Simulation summary

When an atomically thin sheet of SnZnSSe in P3m1 (1-layer) is calculated with r2SCAN+rVV10, the energy of cleavage is 0.30 J/m^2.
When an atomically thin sheet of Cu2SnCl6 in R-3 (1-layer) is calculated with rVV10, the energy of cleavage is 0.29 J/m^2.